- Ba$_4$AgAuO$_6$ (barium silver gold oxide) (No. 63): r2SCAN hole Frohlich coupling 2.70, hole polaron binding 104 meV, hole polaron mass 1.6 m_e
- intermetallic NbRuCuAl (No. 216): r2SCAN volume 14.4 Å³ per atom
- intermetallic Zr$_{12}$AgIn$_3$ (No. 123): r2SCAN colour CIELAB (L*) 80, colour CIELAB (a*) 0.00, colour CIELAB (b*) 5, colour CIELAB (C*) 5
- SnBa$_2$GeN (No. 11): r2SCAN+rVV10 volume 28.8 Å³ per atom
- BiCuS$_2$ (bismuth copper sulfide) (No. 62): r2SCAN with spin–orbit coupling (remark: The undoped crystal's own electrons and holes change the coefficient by 10 μV/K or more up to 10¹⁹ per cm³ at 600 K and up to 10²⁰ at 900 K, and the second set's often at heavier doping and lower temperature too. Those values, of which some even have their sign reversed, hang on the gap, and on giving electrons and holes the same relaxation time. r2SCAN usually makes a gap too narrow) undoped carriers of each sign (300 K) 1.5e+15 per cm³, undoped carriers of each sign (600 K) 1.2e+18 per cm³, undoped carriers of each sign (900 K) 1.6e+19 per cm³
- Re2NS2Cl11 (C2/c): r2SCAN+rVV10 energy above hull 50 meV/atom, cohesive energy 3.21 eV/atom, density 3.45 g/cm³, formation energy with spin-orbit coupling -0.621 eV/atom
- C$_{18}$H$_{14}$F$_2$N$_2$Si (No. 2): r2SCAN+rVV10 electron mass (at 5° from [011]) 4.9 m_e, electron mass (at 7° from [110]) 7.3 m_e, electron mass (at 23° from [1−11]) 48 m_e
- InSbSe$_3$ (No. 36): evGW@r2SCAN calculated band gap 0.72 eV [experimental value: InSbSe3 (α, orthorhombic): band gap = 1.1 eV]
- Mo$_6$B$_3$C (No. 38), (001) in-plane biaxial strain of -1.5%, no out-of-plane cell relaxation: SevenNet-0 (machine-learned potential) lowest optical phonon at the zone centre (negative if imaginary) 42.33 cm⁻¹
- Nb$_4$BBi$_2$ (No. 87): r2SCAN quadrupole coupling size (Bi) 30.8 MHz, highest NQR line (Bi) 5.13 MHz
- FeCuPb$_2$Sr$_2$O$_6$ (No. 26): r2SCAN+U shear modulus 32.8 GPa, Young's modulus 86.1 GPa, Poisson ratio 0.31, density 7.13 g/cm³, hydrostatic bulk modulus 76.1 GPa, universal anisotropy index 1.3
- Ca2Fe2O5 (Pnma): r2SCAN0 bulk modulus 147 GPa
- C11H10CrO3 (P21/m): r2SCAN+rVV10 bulk over shear modulus 2.36, longitudinal sound speed 3.27 km/s, transverse sound speed 1.70 km/s, mean sound speed 1.90 km/s, Debye temperature 264 K, minimum lattice thermal conductivity 0.81 W/(m K)
- intermetallic CaIrGaAl (No. 12): r2SCAN formation energy -0.72 eV per atom
- Cd2HgTe3 (Cc): r2SCAN formation energy -0.44 eV per atom
- FeNi$_3$P$_2$ (iron nickel phosphide) (No. 15): BEEF-vdW density of states within about 0.4 eV of the Fermi level 0.474 states/eV per atom
- HfLuRb$_2$O$_3$N (001) (No. 62): r2SCAN+rVV10 surface semilocal ionisation energy 1.78 eV, surface semilocal electron affinity -1.11 eV
- FeCo4Ni4 (I4/mmm): r2SCAN (remark: metallic, and in good metals electrons carry most of the heat) electronic thermal conductivity by Wiedemann Franz at 300 K (PBEsol) 330 W/(m K), bulk over shear modulus 2.59, longitudinal sound speed 6.01 km/s, transverse sound speed 3.03 km/s, mean sound speed 3.40 km/s, Debye temperature 459 K, minimum lattice thermal conductivity 1.4 W/(m K)
- 1T-PdSe2 (P-3m1), neutral Pd vacancy, 27-atom cell, Se-rich: WC (remark: doubtful: it includes the strain energy of another functional's geometry) formation energy 1.35 eV
- Hg$_2$SrO$_2$Cl$_2$ (No. 14), 300 K: r2SCAN lattice thermal conductivity within one 100 nm grain (a) 0.91 W/(m K), lattice thermal conductivity within one 100 nm grain (b) 0.88 W/(m K), lattice thermal conductivity within one 100 nm grain (c) 0.81 W/(m K)
- LuNiGe (Pnma): r2SCAN shear modulus 70.1 GPa, Young's modulus 177 GPa, Poisson ratio 0.26, density 10.2 g/cm³, hydrostatic bulk modulus 124 GPa, universal anisotropy index 0.18
- intermetallic MgV$_2$Ir$_3$ (No. 123): r2SCAN states at the Fermi level per eV per atom of its element (V 3d) 0.95, states at the Fermi level per eV per atom of its element (Ir 5d) 0.34
- Au2ZnSb (R-3m): r2SCAN mean Bader charge (Au) -0.57 e, mean Bader charge (Zn) 0.57 e, mean Bader charge (Sb) 0.57 e
- Rb$_2$Li$_2$PuSe$_4$ (rubidium lithium plutonium selenide) (No. 12): r2SCAN+rVV10 mean Bader charge (Rb) 0.80 e, mean Bader charge (Li) 0.87 e, mean Bader charge (Pu) 1.83 e, mean Bader charge (Se) -1.29 e
- intermetallic BaAu$_9$Zn$_3$ (No. 12): r2SCAN calculated band gap 0.00 eV
- Sr$_3$BrCl$_5$ (No. 12): r2SCAN+rVV10 formation energy -2.77 eV per atom
- BSeF (No. 11): r2SCAN+rVV10 nearest neighbours (B–F) 1.34 Å, nearest neighbours (B–Se) 2.10 Å
- La8NiAu2 (C2/m): r2SCAN elastic constant (C44) 22.4 GPa, elastic constant (C55) 13.1 GPa, elastic constant (C66) 19.2 GPa, elastic constant (C15) 2.2 GPa, elastic constant (C25) 1.1 GPa, elastic constant (C35) -6.9 GPa
- Pd3Se2 (R32): r2SCAN plasma energy (a) 3.4 eV, plasma energy (c) 3.5 eV
- RbHgPuSe$_3$ (rubidium mercury plutonium selenide) (No. 63): HSE06 calculated band gap 1.70 eV
- zinc-blende ZnS (F-43m), H on S's site: r2SCAN with HSE06 band edges transition level above valence band (+1/-1) 2.48 eV, transition level below conduction band (+1/-1) 0.90 eV
- Bi$_2$Ge$_{0.5}$Mn$_{0.5}$Te$_4$ (No. 166), random mixed crystal: r2SCAN+rVV10 formation energy -0.27 eV per atom